DFT results

SrBa5O6 (C2/m) by r2SCAN meta-GGA => mean static permittivity 50.6, mean polar phonon 50 meV, mean phonon 21 meV
wurtzite BP by r2SCAN meta-GGA => mean static permittivity 8.8, mean polar phonon 101 meV, mean phonon 68 meV; vs measured: BP (phase not stated): static permittivity = 11 (zero frequency)